Simulation summary

When NiSiTa (Pnma, #62) (partner: Ni(001), face: (1 0 0)) is calculated with DFT-PBEsol, the work of adhesion to Ni(001) by PBEsol is 5.08 J/m².